1. chalcopyrite BeSiAs2 [I-42d]: diffusion Monte Carlo on cohesion (with LDA's fixed nodes) DMC atomization energy per atom 3.79 eV/atom
2. ScSrSi$_4$N$_7$ [P6$_3$mc]: diffusion Monte Carlo on cohesion (with LDA's fixed nodes) DMC atomization energy per atom 5.986 eV/atom
3. berlinite (aluminum orthophosphate) [P3$_1$21]: diffusion Monte Carlo on cohesion (with LDA's fixed nodes) DMC atomization energy per atom 5.91 eV/atom